Computed values

[r2SCAN+rVV10] Ge1 I2 Sr3 [C2/m]: cell volume = 908.4 Å³, number of atoms in the cell = 24
[r2SCAN+U] Cu1 O4 W1 [P-1]: cell volume = 145.9 Å³, number of formula units Z = 2, volume per atom = 12.16 Å³
[PET-OMat-S (machine-learned potential)] Ni3Pb2 [R-3m]: cell volume (hexagonal axes) = 511.9 Å³, number of atoms in the cell = 30
[r2SCAN+rVV10] Ba1 S3 Ti1 [Cc]: cell volume (Z = 4) = 458.0 Å³
[r²SCAN] Cu1 Pd2 Sn1 [Pmmn]: cell volume = 122.8 Å³, number of formula units Z = 2
[GFN1-xTB (tight binding)] SiSn [Pmma]: cell volume = 107.6 Å³, number of formula units Z = 2, volume per atom = 26.91 Å³
[r²SCAN] Ni1 Si2 [I4/mmm]: cell volume (Z = 2) = 75.48 Å³, volume per atom = 12.58 Å³
[r2SCAN+rVV10] Ag2CuSbO4 [P-1]: cell volume (24 atoms) = 339.8 Å³, volume per atom = 14.16 Å³
[r²SCAN] Na2DyMoO4(PO4) [Ibca]: cell volume = 1489 Å³, number of formula units Z = 8
[GGA-PBEsol] Cu3 Nb1 Te4 [I-42m]: cell volume (Z = 2) = 419.2 Å³, volume per atom = 26.20 Å³
[r²SCAN] Al1 Fe2 Ga1 [P4/mmm]: cell volume = 51.12 Å³, number of formula units Z = 1
[HSE] ZnBe4Te5 [I-4]: cell volume = 470.6 Å³, number of formula units Z = 2
[BEEF-vdW] Pt1 Sb1 Tb1 [F-43m]: cell volume (Z = 4) = 300.4 Å³
[GGA-PBE] Bi1 Hf1 K1 O6 Sr1 [F-43m]: cell volume = 582.1 Å³, number of atoms in the cell = 40
[HSE] Pd2Cd5Au [Cmmm]: cell volume (Z = 2) = 294.6 Å³
[r²SCAN] Tl4Ca3F10 [I4/mmm]: cell volume (Z = 2) = 619.8 Å³
[r²SCAN] CsAlH4 [I41/amd]: cell volume (24 atoms) = 456.5 Å³, volume per atom = 19.02 Å³
[vdW-DF-C09] Al2 Ba3 Pb2 [Immm]: cell volume (14 atoms) = 496.9 Å³
[PET-OMAD-S (machine-learned potential)] Mg1 S4 Se1 Zn4 [R3m]: cell volume (hexagonal axes) = 613.2 Å³, number of formula units Z = 3
[PET-OMat-S (machine-learned potential)] Co1 Fe1 [Pmma]: cell volume (4 atoms) = 40.35 Å³
[r²SCAN] InAl5P6 [Cm]: cell volume = 512.1 Å³, number of atoms in the cell = 24
[DFT-LDA] Bi2 Cl2 I1 P1 [Pmn21]: cell volume = 354.1 Å³, number of atoms in the cell = 12
[PET-MAD-S 1.6+D3(BJ) (machine-learned potential)] Ag1 Br4 Cu3 [P-43m]: cell volume = 190.2 Å³, number of formula units Z = 1
[PBE+D3(BJ)] Hf2 S6 Zr1 [C2/m]: cell volume (18 atoms) = 389.8 Å³
[HSE] Po3 Se1 [Im-3m]: cell volume = 260.9 Å³, number of atoms in the cell = 8
[MACE-MPA-0 (machine-learned potential)] Al1 Ga1 In2 O6 [Cm]: cell volume = 240.2 Å³, number of formula units Z = 2
[r²SCAN] C2 Cu1 Fe1 N2 [R3m]: cell volume (hexagonal axes) = 237.4 Å³, number of formula units Z = 3
[GGA-PBEsol] Cd3Ga2O6 [R3m]: cell volume (hexagonal axes, 33 atoms) = 436.6 Å³, volume per atom = 13.23 Å³
[vdW-DF2] CsGdCdSe3 [Cmcm]: cell volume (Z = 4) = 841.4 Å³
[r²SCAN] In2 O4 Zn3 [P-3m1]: cell volume (Z = 2) = 258.7 Å³
[r²SCAN] Ti2TlC MAX phase: cell volume (Z = 2) = 122.2 Å³, volume per atom = 15.27 Å³
[GGA-PBE] ScAuGe [F-43m]: cell volume (Z = 4) = 248.2 Å³